[r²SCAN+rVV10] Cs2CeNp2Se6 (C2/m): formation energy relative to the convex hull = 7 meV atom⁻¹, atomization energy per atom = 4.74 eV/atom, D_calc = 5.67 g/cm³, SOC-corrected formation energy = -1.803 eV/atom
[r²SCAN+U] NaNi₂(SeO₄)₂(OH)·H₂O (Cm, no. 8): formation energy relative to the convex hull = 0.0 meV atom⁻¹, D_calc = 4.05 g/cm³